| crystal | space group | theory | a-axis hole mass mh,a [m₀] | hole effective mass along [010] [m₀] | effective mass of holes along c* [m₀] |
|---|---|---|---|---|---|
| Na₃TbHo₂S₆ | C2/m, No. 12 | r2SCAN | 0.79 | 0.79 | 2.7 |